Simulation summary

* La3TaO7 in Cmmm: r2SCAN shear modulus 74.6 GPa, Young's modulus 192 GPa, Poisson ratio 0.28, density 6.97 g/cm³, hydrostatic bulk modulus 142 GPa, universal anisotropy index 0.41